DFT results

According to PBEsol, EuTiTaO6 (space group Cm) has an energy to lift an f electron into the empty bands, in the Hubbard-I limit of 8.4 eV.